crystal, space group, system, method, remark, result
LaCr4Al8, I4/mmm, -, r2SCAN+SOC, -, MAE density -0.33 MJ/m³; magnetic anisotropy energy (MAE) -0.11 meV per magnetic atom
Cr1 F6 Pd1, "R-3, no. 148", -, r2SCAN+U, -, electron occupation of the 4d subshell per palladium atom 7.9; barycentre of the filled part of the Pd 4d band referenced to the valence band edge Ev -2.91 eV; electron occupation of the 3d subshell per chromium atom 3.8; barycentre of the filled part of the Cr 3d band referenced to the valence band edge Ev -2.42 eV; electron occupation of the 2p subshell per fluorine atom 5.6; barycentre of the filled part of the F 2p band referenced to the valence band edge Ev -4.07 eV
AlB2-type lutetium diboride, -, -, DFT-r2SCAN, -, formation energy -0.77 eV per atom
AgGaO2 (silver gallate), "Pna21, no. 33", hole transport, r2SCAN+SOC, "The undoped crystal's own electrons and holes change the coefficient by 10 μV/K or more up to 10¹⁹ per cm³ at 600 K and up to 10²⁰ at 900 K, and the second set's often at heavier doping and lower temperature too. Those values, of which some even have their sign reversed, hang on the gap, and on giving electrons and holes the same relaxation time. r2SCAN usually makes a gap too narrow. HSE06 gives these bands a gap of 1.78 eV; The holes are so heavy that they may hop rather than move in bands, which the calculation assumes", Seebeck coefficient at 600 K and a carrier concentration of 1e+18 cm⁻³ -310 μV K⁻¹; Seebeck coefficient at 600 K and a carrier concentration of 1e+19 cm⁻³ 578 μV K⁻¹; Seebeck coefficient at 600 K and a carrier concentration of 1e+20 cm⁻³ 450 μV K⁻¹; Seebeck coefficient at 600 K and a carrier concentration of 1e+21 cm⁻³ 254 μV K⁻¹
NbCl4 (niobium(IV) chloride), "C2/m, no. 12", "(2 0 -1) facet, terminated by 3 Cl, with Cl beneath, from the bulk band edges", DFT-HSE06, -, conduction band minimum below the vacuum level 5.19 eV
C10H8BrNO2, "P-1, no. 2", -, r2SCAN+rVV10, -, electron occupation of the 2p subshell per carbon atom 2.7; barycentre of the filled part of the C 2p band referenced to the valence band edge Ev -5.59 eV; electron occupation of the 1s subshell per hydrogen atom 0.6; barycentre of the filled part of the H 1s band referenced to the valence band edge Ev -6.99 eV; electron occupation of the 2p subshell per oxygen atom 4.6; barycentre of the filled part of the O 2p band referenced to the valence band edge Ev -5.76 eV
wurtz-stannite Cu2HgSiS4, -, "Fe_Hg, 1 in 4", r2SCAN+rVV10, -, net spin magnetic moment per cell 4 μB; highest spin magnetic moment among all atomic sites 3.326 μB
ordered Mg0.75Hg0.25O, "Cmmm, no. 65", -, DFT-r2SCAN, -, phonon cut-off frequency ν_max 639 cm^-1; maximum longitudinal phonon frequency at the Gamma point 639 cm^-1; first moment of the normalized phonon density of states 307 cm^-1; first-moment Debye temperature 589 K; maximum phonon gap width Δω_max 0 cm^-1; ZPE 57.1 meV per atom
Ce1 Np2 Rb3 S6, "C2/m, no. 12", -, r2SCAN+rVV10, -, "electron density-of-states effective mass 0.81 m0; Nc at 300 K 1.8e+19 per cm³; energy offset of the next same-spin conduction band 0.19 eV; energy distance to the bottom of the conduction band of opposite spin 0.32 eV; hole mass 18 m0; m*_DOS,h 10 m0"
C10H10O4Se2, P-1, -, rVV10, -, cell volume per atom 10.3 Å³/atom
Ac1 O8 Rb1 Te2, "C2/m, no. 12", -, DFT-r2SCAN, -, E_hull 0.0 meV per atom; atomization energy per atom 4.47 eV per atom; D_calc 6.11 g/cm³; spin-orbit-corrected formation energy per atom -1.825 eV per atom
Ag3 Na1 Se4 Zr1, "P-43m, no. 215", "Pb_Na, 1 in 4", DFT-HSE06, doubtful: it includes the strain energy of another functional's geometry, substitutional energy 3.28 eV
Ag3P11, Cm, "Ge on P's site, site 4b at 0.33 0.28 0.27", r2SCAN with HSE06 band edges, -, trap level Et − Ev (0/-1) 0.04 eV; trap depth Ec − Et (0/-1) 1.40 eV
LuBi(BO3)2, R-3, N on O's site, DD-RSH-CAM, -, trap level Et − Ev (0/-1) 2.57 eV; trap depth Ec − Et (0/-1) 3.92 eV
Ir1 Mo1 Zn1, "P4mm, no. 99", -, MS1, -, cell volume per atom 14.2 Å³/atom
ZrTi, Amm2, -, DFT-r2SCAN, -, mean Bader atomic volume of zirconium 23.0 Å³; mean Bader atomic volume of titanium 17.8 Å³
La1 Rh6 Si4, "P-6m2, no. 187", -, DFT-r2SCAN, -, ρλ figure of merit along the worst transport axis 22.2 ×10⁻¹⁶ Ω m²
Al5P4As, I-4m2, -2.4% uniaxial strain along [100], DFT-PBEsol, -, "lowest Γ-point phonon frequency excluding acoustic modes (imaginary reported as negative) 81.26 cm^-1; average lattice thermal conductivity at 300 K 39.18 W m-1 K-1; phonon thermal conductivity perpendicular to the c-axis at 300 K 45.62 W m-1 K-1; mean phonon thermal conductivity κph at 300 K, excluding phonon-isotope scattering 39.18 W m-1 K-1"
Ca2 I1 O6 Os1, "C2/m, no. 12", -, DFT-HSE06, -, calculated smallest valence-to-conduction band separation at the same k-point 1.22 eV
Hf1 Mo1 S6 Ta1, "R3, no. 146", -, DFT (LDA), doubtful, cell volume per atom 18.0 Å³/atom
Sr3La4O9, Cc, -, DFT-r2SCAN, -, calculated smallest valence-to-conduction band separation at the same k-point 4.32 eV
Pb3 S5 Se1 Sn3, "Cm, no. 8", +1.5% biaxial strain in the (100) plane, DFT-HSE06, -, cell volume per atom 28.0 Å³/atom
ZnTe (zinc telluride), -, P_Te-P_Te pair, DFT-HSE06, -, trap level Et − Ev (+1/0) 0.19 eV; trap depth Ec − Et (+1/0) 2.05 eV; trap level Et − Ev (0/-2) 0.23 eV; trap depth Ec − Et (0/-2) 2.00 eV
Bi2 Mo1 S1, "C2/m, no. 12", -, r2SCAN+rVV10, -, electron occupation of the 3p subshell per sulfur atom 4.3; S 3p-band center vs. EF (occupied states) -4.63 eV
Ba3 O6 Po1, "P21/c, no. 14", -, DFT-r2SCAN, -, calculated band gap Eg 2.27 eV
TiNi5Ga2, I4/mmm, -, DFT-r2SCAN, -, ρλ figure of merit along the worst transport axis 26.7 ×10⁻¹⁶ Ω m²
Cr1 F6 Sr1, "R-3, no. 148", -, r2SCAN+U, -, effective mass of electrons 11.00 m0
B4 Ir4 Sc1, "P42/nmc, no. 137", -, DFT-r2SCAN, -, unscreened Drude plasma energy 3.82 eV; lowest bare plasma energy over all polarisations 2.73 eV; solar-weighted absorptance of an optically thick sample 45 %; fraction of daylight transmitted by a 10-nm-thick film 20 %; hyperbolic bandwidth 0.00 eV; average interband ε₂ between 800 and 2500 nm 25
As2 Ba3 Sb4 Sr3, "P-62m, no. 189", -, r2SCAN+rVV10, -, average QTAIM charge of Ba 1.27 e; average QTAIM charge of Sr 1.42 e; average QTAIM charge of Sb -1.34 e; average QTAIM charge of As -1.37 e
Au6 Bi2 Ca1, "P3m1, no. 156", -, r2SCAN+rVV10, -, formation energy -0.27 eV per atom
Bi1 O6 Sr1 Ti2, "Fm-3m, no. 225", -, DFT-r2SCAN, -, minimum plasma energy over polarizations 3.76 eV; ratio of the second-largest to the largest principal plasma energy 1; α_sol (flat surface) 63 %; daylight transmittance at a film thickness of 10 nm 90 %; LSPR quality factor −ε′/ε″ (λ = 633 nm) 0.00; reflectivity at 633 nm 9 %
SrSnO3(010) deposited on PbS(100), -, -, r2SCAN+rVV10 with HSE06 band edges, -, ΔEv (film relative to the substrate) -2.78 eV